First-principles data

r2SCAN predicts that TlGaSn2Se6 (P1) has a total spin moment of 0.00 μB per formula unit. r2SCAN gives SnCuU (P63/mmc, #194) (remark: other calculations of this phase find no net moment) a total spin moment of 3.03 μB per formula unit. LDA gives Rh2UGe2 (P4/nmm, #129) (remark: not the ground state) a total spin moment of 1.48 μB per formula unit. r2SCAN predicts that alpha-Pb3V2O8 (C2) has a total spin moment of 0.00 μB per formula unit. PBEsol predicts that Cr2IrAu5 (I4/mmm) (remark: another spin order may be lower) has a total spin moment of 7.91 μB per formula unit. r2SCAN+rVV10 predicts that GaSb3Se6 (P21/m, #11) has a total spin moment of 0.00 μB per formula unit. PBEsol gives AgLiMn2O4 (Pmm2) (remark: another spin order may be lower) a total spin moment of 7.72 μB per formula unit. r2SCAN predicts that UFe2O6 (P21/c, #14) has a total spin moment of 0.00 μB per formula unit.